{"formula": "LaBO3(01-18) surface", "sg": "R-3c, #167", "case": "atoms: as cut", "xc": "r2SCAN+rVV10", "surface ionization energy (IE) calculated with a semilocal XC functional [eV]": 5.58, "surface electron affinity at the semilocal level [eV]": 0.44}